Ba₂AgO₄ (I4/mmm, tetragonal) / WC / volume of the conventional unit cell (Z = 2) 223.9 Å³
Ba₂As₂O₇ (barium pyroarsenate) (Pnma, orthorhombic) / r2SCAN / volume of the conventional unit cell (Z = 4) 789.4 Å³